Computed values

| compound | space group | theory | result |
|---|---|---|---|
| rhombohedral Sr-Mg-Ga compound Sr2Mg3Ga | R-3m, no. 166 | r2SCAN | interband part of Im ε(ω) at a photon energy of 3 eV 6.2; interband part of Im ε(ω) at a photon energy of 5 eV 2.5 |
| tetragonal NdRh2B2C | I4/mmm, no. 139 | r2SCAN | interband part of Im ε(ω) at a photon energy of 0.5 eV 26; interband part of Im ε(ω) at a photon energy of 0.75 eV 26; interband part of Im ε(ω) at a photon energy of 1 eV 22; interband part of Im ε(ω) at a photon energy of 1.25 eV 21; interband part of Im ε(ω) at a photon energy of 1.5 eV 18; interband part of Im ε(ω) at a photon energy of 2 eV 17 |
| tetragonal Ag-Au compound Ag5Au3 | I-4m2, no. 119 | r2SCAN | interband part of Im ε(ω) at a photon energy of 0.5 eV 75; interband part of Im ε(ω) at a photon energy of 0.75 eV 31; interband part of Im ε(ω) at a photon energy of 1 eV 11; interband part of Im ε(ω) at a photon energy of 1.25 eV 5.0; interband part of Im ε(ω) at a photon energy of 1.5 eV 2.8; interband part of Im ε(ω) at a photon energy of 2 eV 1.2 |
| monoclinic calcium palladium germanide Ca3Pd2Ge4 | C2/m, no. 12 | r2SCAN | interband part of Im ε(ω) at a photon energy of 3 eV 11; interband part of Im ε(ω) at a photon energy of 5 eV 6.0 |
| rhombohedral erbium rhodium germanide Er2Rh3Ge | R-3m, no. 166 | r2SCAN | interband part of Im ε(ω) at a photon energy of 3 eV 13; interband part of Im ε(ω) at a photon energy of 5 eV 8.8 |
| hexagonal Pd-Zn compound PdZn15 | P-6m2, no. 187 | r2SCAN | interband part of Im ε(ω) at a photon energy of 0.5 eV 110; interband part of Im ε(ω) at a photon energy of 0.75 eV 38; interband part of Im ε(ω) at a photon energy of 1 eV 20; interband part of Im ε(ω) at a photon energy of 1.25 eV 23; interband part of Im ε(ω) at a photon energy of 1.5 eV 43; interband part of Im ε(ω) at a photon energy of 2 eV 44 |
| tetragonal Ba-Ag-In compound Ba4AgIn | P4/mmm, no. 123 | r2SCAN | interband part of Im ε(ω) at a photon energy of 3 eV 5.8; interband part of Im ε(ω) at a photon energy of 5 eV 3.3 |
| tetragonal Pd-Rh-Sn compound Pd2RhSn | I-4m2, no. 119 | r2SCAN | interband part of Im ε(ω) at a photon energy of 3 eV 10; interband part of Im ε(ω) at a photon energy of 5 eV 5.9 |